Calculated properties

Formula & Space group & Case & Method & Remark & Result \\
\hline
delafossite CuLaO$_2$ & R$\bar{3}$m & - & HSE06 hybrid DFT & - & high-frequency dielectric constant 4.01; refraction index 2.00; optical birefringence 0.129; normal-incidence reflectivity from ε$_∞$ 0.111; high-frequency polarizability α$_∞$ 8.65 Å³ per formula unit \\
intermetallic La$_3$Pt$_2$Ga$_4$ & C2/m & - & r2SCAN meta-GGA & - & ħω_p (intraband, unscreened) 2.68 eV; smallest eigenvalue of the unscreened plasma frequency tensor 1.89 eV; lowest volume plasmon energy E$_p$ 12.93 eV; −ε$_1$/ε$_2$ at 633 nm 0.13; solar absorptance of an opaque sample 43 %; visible light transmittance of a 10 nm film 26 % \\
Ru$_7$B$_3$ (ruthenium boride) & P6$_3$mc & for T = 300 K & r2SCAN meta-GGA & metallic, and in good metals electrons carry most of the heat; the lattice part leaves out scattering by electrons, so may be too high & electron thermal conductivity k$_e$ at room temperature (WF law) 5.3 W m-1 K-1; lattice thermal conductivity (k$_L$) 4.0 W m-1 K-1; κ$_{lat}$ without phonon-isotope scattering 4.1 W m-1 K-1; κ$_L$ at 100 nm grain size 3.1 W m-1 K-1; lattice component of thermal diffusivity 1.3 mm²/s; constant-volume volumetric heat capacity ρc_v 3.09 MJ/(m³ K); anharmonic linewidth/frequency (heat-capacity-weighted, %) 2.1 \\
La$_3$HgO$_2$ (lanthanum mercury oxide) & C2/m & - & r2SCAN meta-GGA & the magnetic order is undecided & largest atomic magnetic moment 0.12 μ_B; spontaneous magnetization 0.00 T; modulus of the electron spin polarization P(E$_F$) 66 % \\
intermetallic MnRu$_5$Al$_6$ & Cmmm & - & r2SCAN meta-GGA & - & net spin moment 0.00 μB per atom \\
Ba$_{24}$FeMo$_7$O$_{48}$ (barium iron molybdenum oxide) & P1 & - & r2SCAN meta-GGA & the magnetic order is undecided & largest atomic magnetic moment 2.29 μ_B; spontaneous magnetization 0.04 T; magnetic energy difference ΔE = E$_{other}$ − E$_{FM}$ (lowest-energy other order) 0.0 meV per magnetic atom \\
ordered Hg$_{0.5}$Cd$_{0.5}$Se & Cm & - & r²SCAN+SOC & The undoped crystal's own electrons and holes change the coefficient by 10 μV/K or more up to 10¹⁹ per cm³ at 300 K, up to 10¹⁹ at 600 K and up to 10²⁰ at 900 K, and the second set's often at heavier doping and lower temperature too. Those values, of which some even have their sign reversed, hang on the gap, and on giving electrons and holes the same relaxation time. r2SCAN usually makes a gap too narrow. HSE06 gives these bands a gap of 0.54 eV & σ/τ (undoped, 300 K) 0.17 ×10¹⁸ per Ω m s; σ/τ (undoped, 600 K) 0.79 ×10¹⁸ per Ω m s; σ/τ (undoped, 900 K) 1.7 ×10¹⁸ per Ω m s \\
ordered Sr$_{0.8}$Ca$_{0.2}$Au & P4/mmm & - & r2SCAN meta-GGA & - & V/N 26.8 Å³ per atom \\
intermetallic CuAl & Pm$\bar{3}$m & neutral Cu-site vacancy (VCu), copper chemical potential at its upper limit & r2SCAN meta-GGA & - & E$_f$ 0.13 eV \\
Y3Ir2Al3 & Pnma & - & r2SCAN meta-GGA & - & (ρλ)_max (worst transport axis) 38.9 ×10⁻¹⁶ Ω m² \\
intermetallic TiCo$_6$Sn$_6$ & P6/mmm & - & r2SCAN meta-GGA & - & V/N 16.0 Å³ per atom \\
Ca4SiN4 & P-1 & - & r²SCAN shifted to the HSE06 gap & - & long-wavelength refractive index 2.25; high-frequency dielectric constant 5.05; n(589 nm) 2.37; static electronic birefringence 0.058; birefringence at a wavelength of 589 nm 0.096; Abbe no. 12 \\
MgHfN2 & Pnma & - & r2SCAN meta-GGA & - & magnitude of the Hf quadrupole coupling constant 568 MHz; highest ν$_{NQR}$(Hf) 109 MHz \\
CeCuNTe & P4/nmm & - & r2SCAN meta-GGA & - & formation energy per atom -1.15 eV atom⁻¹ \\
Al3InN2PAs & P1 & - & DFT (PBEsol) & - & V/N 16.2 Å³ per atom \\
CaBrCl & P21/m & - & r²SCAN+rVV10 & - & electron effective mass along a direction 17° from [001] 0.75 m_0; m$_e$*[010] 0.87 m_0; effective mass of conduction electrons along a direction inclined 17° to the reciprocal lattice vector a* 1.2 m_0 \\
Ga$_2$HfO$_5$ (gallium hafnium oxide) & Cmcm & - & HSE06 hybrid DFT & - & computed VBM–CBM gap 5.20 eV \\
La$_3$ZnO (lanthanum zinc oxide) & Cmcm & - & r²SCAN+rVV10 & - & spectral extent of optical hyperbolicity 0.00 eV; interband ε$_2$ averaged over 800–2500 nm 43 \\
Sr2PN3 & Cmce & - & r²SCAN shifted to the HSE06 gap & - & refractive index n along [100] at λ = 589 nm 2.15; refractive index at 589 nm for light polarized along b 2.23; refractive index along the c axis at 589 nm 2.22 \\
intermetallic LaRhZn & P$\bar{6}$2m & - & r2SCAN meta-GGA & - & absorption cross section per unit volume of a small sphere in water from 400 to 700 nm 15 μm²/μm³; absorption cross section per unit volume of a small sphere in water from 700 to 1350 nm 4.9 μm²/μm³ \\
Ga6Al & P4/mmm & - & r2SCAN meta-GGA & - & ħω_p (intraband, unscreened) 9.31 eV; smallest eigenvalue of the unscreened plasma frequency tensor 8.68 eV; lowest volume plasmon energy E$_p$ 13.95 eV; −ε$_1$/ε$_2$ at 633 nm 1.9; solar absorptance of an opaque sample 12 %; visible light transmittance of a 10 nm film 7 % \\
YZn3N3 & P63/mmc & at 600 K & r2SCAN meta-GGA & - & lattice thermal conductivity (k$_L$) 3.2 W m-1 K-1; κ$_{lat}$ without phonon-isotope scattering 3.3 W m-1 K-1; κ$_L$ at 100 nm grain size 2.8 W m-1 K-1; lattice component of thermal diffusivity 1.0 mm²/s; constant-volume volumetric heat capacity ρc_v 3.18 MJ/(m³ K); anharmonic linewidth/frequency (heat-capacity-weighted, %) 6.0 \\
bilayer with GaSe on top of GaGeTe & - & - & r²SCAN+rVV10 & - & E$_b$ 12.19 meV Å⁻²; interlayer spacing 3.731 angstrom; interface dipole (ID) -0.016 eV \\
intermetallic Sc$_4$PtAg$_2$In & R$\bar{3}$m & - & r2SCAN meta-GGA & - & density of states at the Fermi energy 0.73 per eV per atom \\